Within DFT (r2SCAN), LaGdF6 (P-6m2) (remark: the magnetic order is undecided) is found to have a maximum local moment m<sub>max</sub> of 6.89 μ_B, a saturation magnetic polarisation J<sub>s</sub> of 0.79 T and an energy of the lowest non-ferromagnetic order relative to the ferromagnetic state of 0.0 meV per magnetic atom.

Within r2SCAN+rVV10, AlGaRu (#129) is found to have a volume per atom of 13.7 Å3/atom.

CdY<sub>2</sub>O<sub>2</sub>Br<sub>4</sub> (#11) was studied in DFT (r2SCAN), where its crystallographic density D<sub>x</sub> equals 4.91 g/cm3, its energy above the lowest-energy combination of other phases equals 18 meV/atom and its cohesive energy per atom equals 4.75 eV/atom.

ordered Zr<sub>0.5</sub>Ti<sub>0.5</sub>Si<sub>2</sub> (#22) was studied in DFT (PBEsol), where its volume per atom equals 15.1 Å3/atom.

defect chalcopyrite Ga<sub>2</sub>ZnSe<sub>4</sub> (100) was studied in r2SCAN+rVV10, where its surface ionization energy (IE) calculated with a semilocal XC functional equals 6.64 eV and its depth of the conduction band minimum below the vacuum level in semilocal DFT equals 4.58 eV.

Within r2SCAN+rVV10 with independent particles and HSE06's gap, at long wavelengths, Rb<sub>2</sub>Te<sub>2</sub> (#55) is found to have an IPA birefringence Δn(0) in the static limit of 0.659 and a static refractive index in the independent-particle approximation of 2.38.

Within LAK, Zn<sub>2</sub>SrP<sub>2</sub> (#164) is found to have a crystallographic density D<sub>x</sub> of 4.39 g/cm3 and an energy above the lowest-energy combination of other phases of -104 meV/atom.

Hf<sub>2</sub>MgCaN<sub>4</sub> (#166) was studied in DD-r2SCANH with spin-orbit coupling, where its energy by which the lowest direct gap exceeds the band gap with the DD-r2SCANH functional equals 0.96 eV.

Within DFT (PBE), K<sub>2</sub>HF (#123) is found to have a volume per atom of 21.1 Å3/atom.

Within DFT (r2SCAN), In<sub>3</sub>Au<sub>2</sub>Pd<sub>4</sub>Gd<sub>3</sub> (#139) is found to have a crystallographic density D<sub>x</sub> of 11.19 g/cm3, an energy above the lowest-energy combination of other phases of 24 meV/atom, a cohesive energy per atom of 4.33 eV/atom and an electronic DOS g(E<sub>F</sub>) of 0.50 per eV per atom.

Within DFT (PBEsol), In<sub>2</sub>Bi (#225) (remark: without LO-TO splitting) is found to have a highest-frequency Γ mode without LO–TO splitting of 91 cm⁻¹.

CaLiSi<sub>2</sub> (#62) was studied in DFT (PBE), where its magnetic moment equals 0.00 μ_B/atom.